{"formula": "zinc blende gallium arsenide", "case": "interstitial phosphorus diffusion, singly negative", "xc": "RPA+ on r²SCAN's orbitals", "activation energy for 3D migration [eV]": 0.89}
{"formula": "rhombohedral lanthanum aluminate", "case": "migration of the Cl(O)–V(O) pair, triply positive", "xc": "DFT-r2SCAN", "remark": "The guest and the vacancy have formal charges of one sign, so they may repel, and be kept together only by the definition", "migration barrier for 3D diffusion [eV]": 0.95, "highest saddle-point energy for solute jumps [eV]": 0.95}
{"formula": "wurtzite zinc oxide", "case": "migration of the Cd(Zn)–V(Zn) pair, doubly negative", "xc": "RPA+ on HSE06's orbitals", "remark": "this method missed its lab check", "activation energy for 3D migration [eV]": 1.17}
{"formula": "HfSiO4", "case": "Cl migration by the interstitial mechanism, zircon-type, charge -1", "xc": "RPA+ on r²SCAN's orbitals", "remark": "In r2SCAN a form with the displaced host atom further from the guest, or the host further rearranged, lies up to 0.6 eV below the lowest compact form; this method missed its lab check", "migration energy along the [0 0 1] direction [eV]": 0.07}
{"formula": "zinc blende ZnS", "case": "interstitial tantalum diffusion, net charge +4, unpaired electrons: 1", "xc": "DFT-HSE06", "remark": "In r2SCAN a form with the displaced host atom further from the guest, or the host further rearranged, lies up to 0.2 eV below the lowest compact form", "migration barrier for 3D diffusion [eV]": 1.05}
{"formula": "SiC", "case": "Ga migration by the vacancy mechanism, 4H, on Si's site, paired with a vacancy of Si, charge -1, unpaired electrons: 2", "xc": "RPA+ on r²SCAN's orbitals", "remark": "r2SCAN's gap at that k-point is only 0.42 eV in one structure, and the RPA is unsure at small gaps; The program warned of lost_moment; this method missed its lab check", "migration energy barrier Em within the (0 0 1) plane [eV]": 5.46}
{"formula": "monoclinic LaY3Se6", "sg": "P2_1/m, #11", "case": "interstitial selenium diffusion, path: the easiest", "xc": "HSE06 on a learned potential's paths", "migration barrier Em [eV]": 0.53}
{"formula": "cubic ordered In0.25Al0.75As", "sg": "P-43m, #215", "case": "interstitial aluminum diffusion, ion charge: 3, path: the easiest", "xc": "HSE06 on a learned potential's paths", "migration barrier Em [eV]": 1.44}